1. FrTl3Br8 (P-3m1): r²SCAN+rVV10 E_above_hull 94 meV per atom, ρ 4.15 g/cm³, spin-orbit-corrected formation energy per atom -0.800 eV/atom
2. SrB2Br8 (C2/c): r²SCAN+rVV10 E_above_hull 28 meV per atom, cohesive energy of the solid 3.44 eV/atom, ρ 3.84 g/cm³
3. RbMgNiCl6 (C2): r²SCAN+U+rVV10 E_above_hull 111 meV per atom, ρ 2.60 g/cm³
4. Rb2PbMgF6 (Fm-3m): r2SCAN E_above_hull 19 meV per atom, cohesive energy of the solid 4.24 eV/atom, ρ 5.03 g/cm³, spin-orbit-corrected formation energy per atom -3.069 eV/atom
5. Sr4MnSnO8 (P4/mmm): r²SCAN+U E_above_hull 30 meV per atom, ρ 5.57 g/cm³, spin-orbit-corrected formation energy per atom -2.701 eV/atom
6. CoIn2SnO6 (R3): r2SCAN E_above_hull 57 meV per atom, cohesive energy of the solid 4.65 eV/atom, ρ 6.96 g/cm³, spin-orbit-corrected formation energy per atom -1.664 eV/atom
7. Cr2TiS4 (Cm): r2SCAN E_above_hull 21 meV per atom, cohesive energy of the solid 4.57 eV/atom, ρ 3.90 g/cm³
8. C8H12N2O6 (P2_1/c): r²SCAN+rVV10 E_above_hull 201 meV per atom, cohesive energy of the solid 4.67 eV/atom, ρ 1.53 g/cm³
9. ZrSnSe3S (Pmn2_1): r²SCAN+rVV10 E_above_hull 74 meV per atom, cohesive energy of the solid 4.43 eV/atom, ρ 5.15 g/cm³, spin-orbit-corrected formation energy per atom -0.986 eV/atom
10. KAsP2S6 (P2_1): r²SCAN+rVV10 E_above_hull 0.0 meV per atom, cohesive energy of the solid 3.47 eV/atom, ρ 2.52 g/cm³
11. CaYInBr6 (P-31c): r²SCAN+rVV10 E_above_hull 23 meV per atom, cohesive energy of the solid 3.87 eV/atom, ρ 3.78 g/cm³
12. Li4RhSbO6 (C2): r2SCAN E_above_hull 0.0 meV per atom, cohesive energy of the solid 4.46 eV/atom, ρ 5.16 g/cm³, spin-orbit-corrected formation energy per atom -1.848 eV/atom
13. Rb5AuI4 (I4/mmm): r²SCAN+rVV10 E_above_hull 29 meV per atom, cohesive energy of the solid 2.77 eV/atom, ρ 3.98 g/cm³, spin-orbit-corrected formation energy per atom -1.366 eV/atom
14. C6H7NO3S (P2_1/c): r²SCAN+rVV10 E_above_hull 181 meV per atom, cohesive energy of the solid 4.80 eV/atom, ρ 1.74 g/cm³
15. eriochalcite (CuCl2·2H2O): r²SCAN+rVV10 E_above_hull 0.0 meV per atom, cohesive energy of the solid 3.40 eV/atom, ρ 2.65 g/cm³ [measured: density = 2540 kg/m³, or 2.54 g/cm³ (298 K)]
16. NaCrGeS3 (P21/m): r²SCAN+rVV10 E_above_hull 12 meV per atom, cohesive energy of the solid 3.97 eV/atom, ρ 3.40 g/cm³
17. NaLi2LaP2 (P-3m1): r2SCAN E_above_hull 0.0 meV per atom, cohesive energy of the solid 3.58 eV/atom, ρ 3.43 g/cm³
18. KTlBeCl4 (P2_1/m): r²SCAN+rVV10 E_above_hull 0.0 meV per atom, cohesive energy of the solid 3.57 eV/atom, ρ 3.69 g/cm³, spin-orbit-corrected formation energy per atom -1.767 eV/atom
19. K3Ac2NpS6 (C2/m): r²SCAN+rVV10 E_above_hull 6 meV per atom, cohesive energy of the solid 4.92 eV/atom, ρ 4.70 g/cm³, spin-orbit-corrected formation energy per atom -2.084 eV/atom
20. La2NiO4 (I4/mmm): r²SCAN+U E_above_hull 16 meV per atom, ρ 7.04 g/cm³ [measured: La2NiO4 (Fmmm): density = 7.02 g/cm³ (powder, 298 K, from literature cell parameters, X-ray density)]
21. BaCdGeSe4 (Ama2): r²SCAN+rVV10 E_above_hull 0.0 meV per atom, cohesive energy of the solid 3.73 eV/atom, ρ 5.08 g/cm³ [measured: BaCdGeSe4 (orthorhombic): density = 5.051 g/cm³ (from X-ray cell)]
22. C18H17BrO2S (P-1): r²SCAN+rVV10 E_above_hull 193 meV per atom, cohesive energy of the solid 4.94 eV/atom, ρ 1.64 g/cm³
23. YAg2Cl5 (C2/c): r²SCAN+rVV10 E_above_hull 34 meV per atom, cohesive energy of the solid 3.81 eV/atom, ρ 4.00 g/cm³
24. Bi2S6O21 (P-1): r²SCAN+rVV10 E_above_hull 0.0 meV per atom, cohesive energy of the solid 4.29 eV/atom, ρ 4.16 g/cm³, spin-orbit-corrected formation energy per atom -1.368 eV/atom